Calculated properties

crystal, symmetry, functional, result
CsLi2BS3, Pnma, DFT (r2SCAN), Cs root mean square displacement (1D RMSD) at 298 K 0.177 angstrom; Li root mean square displacement (1D RMSD) at 298 K 0.149 angstrom; B root mean square displacement (1D RMSD) at 298 K 0.125 angstrom; S root mean square displacement (1D RMSD) at 298 K 0.149 angstrom
MgGa2Se2S2, R-3m, r2SCAN+rVV10, Mg root mean square displacement (1D RMSD) at 298 K 0.113 angstrom; Ga root mean square displacement (1D RMSD) at 298 K 0.099 angstrom; Se root mean square displacement (1D RMSD) at 298 K 0.096 angstrom; S root mean square displacement (1D RMSD) at 298 K 0.102 angstrom
Cu2MnGaSe4, I-4, DFT (r2SCAN), Cu root mean square displacement (1D RMSD) at 298 K 0.126 angstrom; Mn root mean square displacement (1D RMSD) at 298 K 0.116 angstrom; Ga root mean square displacement (1D RMSD) at 298 K 0.108 angstrom; Se root mean square displacement (1D RMSD) at 298 K 0.106 angstrom
ordered Rb0.5Li0.5LaSe2, Cmcm, r2SCAN+rVV10, Rb root mean square displacement (1D RMSD) at 298 K 0.149 angstrom; Li root mean square displacement (1D RMSD) at 298 K 0.131 angstrom; La root mean square displacement (1D RMSD) at 298 K 0.095 angstrom; Se root mean square displacement (1D RMSD) at 298 K 0.111 angstrom
ScNiGe, Pnma, DFT (r2SCAN), Sc root mean square displacement (1D RMSD) at 298 K 0.077 angstrom; Ni root mean square displacement (1D RMSD) at 298 K 0.083 angstrom; Ge root mean square displacement (1D RMSD) at 298 K 0.073 angstrom
langasite Ba3Fe3TaSi2O14, -, r2SCAN+U, Ba root mean square displacement (1D RMSD) at 298 K 0.089 angstrom; Fe root mean square displacement (1D RMSD) at 298 K 0.079 angstrom; Ta root mean square displacement (1D RMSD) at 298 K 0.077 angstrom; Si root mean square displacement (1D RMSD) at 298 K 0.076 angstrom; O root mean square displacement (1D RMSD) at 298 K 0.106 angstrom